Simulation summary

[r2SCAN] C2ZnZr4 (space group Cmcm): energy above the convex hull = 33 meV atom⁻¹, atomization energy per atom = 6.33 eV/atom, total density of states (TDOS) at E_F = 0.46 per eV per atom, bare Sommerfeld coefficient = 7.63 mJ/(mol K²), calculated density = 6.56 g cm⁻³